DFT results

[DFT-r2SCAN] BaAu2O4 (I41/a): compliances at 0 K (S11 + S12) = 7.55 1/TPa, compliances at 0 K (S13) = -2.72 1/TPa, compliances at 0 K (S33) = 6.22 1/TPa
[DFT-r2SCAN] trigonal BaO6Ru2 (P-31m): compliances at 0 K (S11 + S12) = 4.09 1/TPa, compliances at 0 K (S13) = -2.36 1/TPa, compliances at 0 K (S33) = 12.5 1/TPa
[DFT-r2SCAN] rhombohedral Ba3O9Sc4 (R-3): compliances at 0 K (S11 + S12) = 3.32 1/TPa, compliances at 0 K (S13) = -0.70 1/TPa, compliances at 0 K (S33) = 3.94 1/TPa
[DFT-r2SCAN] 4H-silver (P63/mmc): compliances at 0 K (S11 + S12) = 5.66 1/TPa, compliances at 0 K (S13) = -2.38 1/TPa, compliances at 0 K (S33) = 8.17 1/TPa
[DFT-r2SCAN] hexagonal MnNbSi (P-62m): compliances at 0 K (S11 + S12) = 4.33 1/TPa, compliances at 0 K (S13) = -2.23 1/TPa, compliances at 0 K (S33) = 6.77 1/TPa
[DFT-r2SCAN] Sc5Ti3N8 (R-3m): compliances at 0 K (S11 + S12) = 1.84 1/TPa, compliances at 0 K (S13) = -0.42 1/TPa, compliances at 0 K (S33) = 2.23 1/TPa
[DFT-r2SCAN] ZrRhP (Pnma): compliances at 0 K (S11) = 4.73 1/TPa, compliances at 0 K (S22) = 4.50 1/TPa, compliances at 0 K (S33) = 3.48 1/TPa, compliances at 0 K (S12) = -1.89 1/TPa, compliances at 0 K (S13) = -0.96 1/TPa, compliances at 0 K (S23) = -1.07 1/TPa